Task: estimate the r²SCAN+rVV10 result for SrCuThPS₂ (Cmcm, orthorhombic).
Answer: volume of the conventional unit cell 553.4 Å³ and number of formula units Z 4

Q: What does PET-OMAD-S (machine-learned potential) give for PbFCl-type lanthanum oxyiodide?
A: The volume of the conventional unit cell (6 atoms) is 175.4 Å³ and the volume per atom is 29.23 Å³.

Q: What does DFT-PBEsol give for MgCdSTe (Pmm2, orthorhombic)?
A: The volume of the conventional unit cell is 113.1 Å³ and the number of formula units Z is 1.

Task: estimate the r²SCAN+D4 result for P4S5 (P21/m).
Answer: volume of the conventional unit cell (18 atoms) 418.0 Å³

Q: What does DFT-PBEsol give for cadmium cyanamide (R3̄m, rhombohedral)?
A: The volume of the conventional unit cell (hexagonal axes, Z = 3) is 157.1 Å³.

Task: estimate the r²SCAN+rVV10 result for Rb₂Ag₂SnTe₄ (Fmm2, orthorhombic).
Answer: volume of the conventional unit cell (36 atoms) 1196 Å³

Task: estimate the DFT-r2SCAN result for InWN3 (Pna21).
Answer: volume of the conventional unit cell 519.6 Å³, number of formula units Z 8 and volume per atom 12.99 Å³

Q: What does DFT-r2SCAN give for AgHgF₃ (R3c, rhombohedral)?
A: The volume of the conventional unit cell (hexagonal axes, Z = 6) is 436.5 Å³.

Q: What does DFT-PBEsol give for Fe5Ga (C2/m)?
A: The volume of the conventional unit cell is 136.1 Å³ and the number of formula units Z is 2.

Q: What does r²SCAN+rVV10 give for Li₃Cr₂PaTe₆ (C2/m, monoclinic)?
A: The volume of the conventional unit cell (24 atoms) is 608.4 Å³.

Task: estimate the r²SCAN+rVV10 result for Na2LiCuS2 (P-42m).
Answer: volume of the conventional unit cell 216.4 Å³ and number of formula units Z 2

Q: What does DFT-PBEsol give for SrCa₄CdSe₆ (C2/m, monoclinic)?
A: The volume of the conventional unit cell (Z = 2) is 613.5 Å³ and the volume per atom is 25.56 Å³.

Q: What does DFT-r2SCAN give for BaAg₃Ga (I4mm, tetragonal)?
A: The volume of the conventional unit cell is 241.1 Å³ and the number of atoms in the cell is 10.

Q: What does DFT-r2SCAN give for NaTlSn2 (I4/mmm)?
A: The volume of the conventional unit cell (Z = 2) is 215.2 Å³.

Q: What does r²SCAN+rVV10 give for BeAl₂S₄ (Pnma, orthorhombic)?
A: The volume of the conventional unit cell is 461.2 Å³, the number of atoms in the cell is 28 and the volume per atom is 16.47 Å³.

Task: estimate the DFT-r2SCAN result for KFeS2 (C2).
Answer: volume of the conventional unit cell 992.4 Å³ and number of atoms in the cell 40

Q: What does r²SCAN+rVV10 give for BaLa3Te4 (Cmmm)?
A: The volume of the conventional unit cell (16 atoms) is 569.1 Å³.

Task: estimate the DFT-PBE result for Li2La2Ge3 (Cmcm).
Answer: volume of the conventional unit cell (Z = 4) 612.1 Å³

Task: estimate the DFT (LDA) result for GeSc₂Te₄ (F222, orthorhombic).
Answer: volume of the conventional unit cell (28 atoms) 764.3 Å³

Task: estimate the DFT-r2SCAN result for Y₄InN₅ (P2/m, monoclinic).
Answer: volume of the conventional unit cell 296.4 Å³ and number of formula units Z 2

Task: estimate the r²SCAN+D3(BJ)-ATM result for KNaZrCl₆ (I4̄, tetragonal).
Answer: volume of the conventional unit cell 477.4 Å³ and number of formula units Z 2

Task: estimate the DFT-r2SCAN result for Th2Os2Si2C (C2/m).
Answer: volume of the conventional unit cell 255.2 Å³ and number of formula units Z 2

Q: What does rev-vdW-DF2 give for GaSbSeS₂ (Cmc2₁, orthorhombic)?
A: The volume of the conventional unit cell (20 atoms) is 504.2 Å³.

Task: estimate the DFT-r2SCAN result for Cs2Cr3Te4 (C2/c).
Answer: volume of the conventional unit cell (36 atoms) 1320 Å³